Simulation summary

When holes in O7 Sn2 Sr3 (space group I4/mmm) is calculated with r2SCAN + SOC, the thermopower at room temperature for a doping level of 1e+18 cm⁻³ is 626 μV K⁻¹, the thermopower at room temperature for a doping level of 1e+19 cm⁻³ is 428 μV K⁻¹, the thermopower at room temperature for a doping level of 1e+20 cm⁻³ is 234 μV K⁻¹ and the thermopower at room temperature for a doping level of 1e+21 cm⁻³ is 87 μV K⁻¹.
When electrons in O6 Sr3 W1 (space group C2/m) is calculated with HSE06 + SOC, the thermopower at room temperature for a doping level of 1e+18 cm⁻³ is -526 μV K⁻¹, the thermopower at room temperature for a doping level of 1e+19 cm⁻³ is -331 μV K⁻¹, the thermopower at room temperature for a doping level of 1e+20 cm⁻³ is -160 μV K⁻¹ and the thermopower at room temperature for a doping level of 1e+21 cm⁻³ is -82 μV K⁻¹.
We ran r2SCAN + SOC on electrons in Ca1 O6 Te1 Zr1 (space group P-31c) and found that its thermopower at room temperature for a doping level of 1e+18 cm⁻³ is -559 μV K⁻¹, its thermopower at room temperature for a doping level of 1e+19 cm⁻³ is -364 μV K⁻¹, its thermopower at room temperature for a doping level of 1e+20 cm⁻³ is -188 μV K⁻¹ and its thermopower at room temperature for a doping level of 1e+21 cm⁻³ is -44 μV K⁻¹.
When holes in Ba3 O6 Pt1 Zn1 (space group R-3c) is calculated with r2SCAN + SOC, the thermopower at room temperature for a doping level of 1e+18 cm⁻³ is 727 μV K⁻¹, the thermopower at room temperature for a doping level of 1e+19 cm⁻³ is 528 μV K⁻¹, the thermopower at room temperature for a doping level of 1e+20 cm⁻³ is 330 μV K⁻¹ and the thermopower at room temperature for a doping level of 1e+21 cm⁻³ is 128 μV K⁻¹.
When electrons in Ba1 Sn1 Zn1 (space group P63/mmc) is calculated with r2SCAN + SOC (remark: The undoped crystal's own electrons and holes change the coefficient by 10 μV/K or more up to 10²¹ per cm³ at 300 K, up to 10²¹ at 600 K and up to 10²¹ at 900 K, and the second set's often at heavier doping and lower temperature too. Those values hang on the overlap, and on giving electrons and holes the same relaxation time. r2SCAN can close a real gap), the thermopower at room temperature for a doping level of 1e+20 cm⁻³ is -8 μV K⁻¹ and the thermopower at room temperature for a doping level of 1e+21 cm⁻³ is -15 μV K⁻¹.
When holes in RbH2PO4·H2O (space group P21/c) is calculated with r2SCAN + SOC (remark: The holes are so heavy that they may hop rather than move in bands, which the calculation assumes), the thermopower at room temperature for a doping level of 1e+18 cm⁻³ is 794 μV K⁻¹, the thermopower at room temperature for a doping level of 1e+19 cm⁻³ is 596 μV K⁻¹, the thermopower at room temperature for a doping level of 1e+20 cm⁻³ is 398 μV K⁻¹ and the thermopower at room temperature for a doping level of 1e+21 cm⁻³ is 201 μV K⁻¹.
We ran HSE06 + SOC on electrons in SnSe3 (space group P21/m) and found that its thermopower at room temperature for a doping level of 1e+18 cm⁻³ is 11 μV K⁻¹, its thermopower at room temperature for a doping level of 1e+19 cm⁻³ is 11 μV K⁻¹ and its thermopower at room temperature for a doping level of 1e+21 cm⁻³ is -34 μV K⁻¹.
We ran HSE06 + SOC on electrons in As1 Bi1 Se3 (space group R3m) and found that its thermopower at room temperature for a doping level of 1e+18 cm⁻³ is -296 μV K⁻¹, its thermopower at room temperature for a doping level of 1e+19 cm⁻³ is -122 μV K⁻¹ and its thermopower at room temperature for a doping level of 1e+20 cm⁻³ is -51 μV K⁻¹.